| Formula | Space group | Method | Remark | Result |
|---|---|---|---|---|
| RbClF₄ | P4/m | r2SCAN meta-GGA | - | total magnetic moment 0.00 μB/formula unit |
| NaB4F13 | P1 | r2SCAN meta-GGA | - | total magnetic moment 0.00 μB per formula unit |
| Li₃Fe₂F₇ | C2/c | PBE+U | - | total spin moment per formula unit 0.00 μB |
| HfVO₄ | C2/m | r2SCAN meta-GGA | the magnetic order is undecided | magnetic moment 1.00 μB/formula unit |
| MgIn2S4 | I-42m | r2SCAN meta-GGA | - | total magnetic moment 0.00 μB per formula unit |
| Cu₂Al₂Si₃P₇ | Imm2 | r2SCAN meta-GGA | - | total magnetic moment per formula unit 0.00 μ_B |
| NOF3 | R3m | r2SCAN+rVV10 | - | net moment 0.00 μB/formula unit |
| Ra₂PuSnO₆ | Fm-3m | r2SCAN meta-GGA | - | magnetic moment 0.00 μB per formula unit |
| BiTaBr6 | P-6m2 | optB86b-vdW | - | total spin moment 0.00 μB/formula unit |
| Na₃EuBr₆ | R3 | r2SCAN+rVV10 | - | total magnetic moment per formula unit 6.0 μ_B |
| MnIrCoSn | F-43m | r2SCAN meta-GGA | - | magnetic moment 5.13 μB per formula unit |
| AgHg₂BSe₄ | I-4 | r2SCAN+rVV10 | - | magnetic moment per formula unit 0.00 μB |
| AgBeAlTe₃ | P2₁ | r2SCAN+rVV10 | - | total magnetic moment 0.00 μB per formula unit |
| Cs₂GeO₃ | Cmcm | r2SCAN meta-GGA | - | total spin moment 0.00 μB per formula unit |
| Si₆XeO₁₂ | R-3 | r2SCAN meta-GGA | - | total magnetic moment 0.00 μB/formula unit |
| Ga₄Sb₃P | I-42m | r2SCAN+rVV10 | - | net magnetic moment 0.00 μB per formula unit |
| Co2CuAl2 | Fmmm | r2SCAN meta-GGA | another spin order may be lower | total magnetic moment 2.74 μB/formula unit |
| Ba₇SrMn₄O₁₂ | Pm | r2SCAN+U | - | magnetic moment 0.00 μB/formula unit |
| Eu₂AlGe₃ | Pnma | PBE+U | another spin order may be lower | total magnetic moment 14.09 μB per formula unit |
| alpha-NaVO₂ | - | DFT (PBEsol) | not the ground state | net moment per formula unit 2.0 μB |
| BaGe5 | Imma | r2SCAN meta-GGA | - | magnetic moment 0.00 μB/formula unit |
| HfVNi2Ge4 | P4mm | HSE06 hybrid DFT | another spin order may be lower | magnetic moment 2.76 μB per formula unit |
| KSmTe₂ | R-3m | HSE06 hybrid DFT | other calculations of this phase find no net moment | net magnetic moment 5.0 μB per formula unit |
| Li4Cu2Se3 | I-4m2 | r2SCANh | - | magnetic moment per formula unit 0.00 μB |
| LiScGe | P-62m | r2SCAN meta-GGA | - | total magnetic moment per formula unit 0.00 μ_B |
| YMg₂Ni | Cmcm | r2SCAN meta-GGA | - | total spin moment 0.00 μB/formula unit |
| Fe₂PtPd | Pmmm | rSCAN | another spin order may be lower | magnetic moment 7.19 μB/formula unit |
| Y₂ScIn₃ | P-3m1 | DFT (PBE) | - | net magnetic moment 0.00 μB per formula unit |
| Mg₃Au | P4₂/mnm | r2SCAN meta-GGA | - | total magnetic moment 0.00 μB per formula unit |
| Na3LuF6 | R3 | r2SCAN+rVV10 | - | total magnetic moment per formula unit 0.00 μ_B |
| KNbMoO₆ | Cm | r2SCAN meta-GGA | - | magnetic moment 0.00 μB/formula unit |
| LaCrN3 | C2/c | MS2 | - | magnetic moment per formula unit 0.00 μB |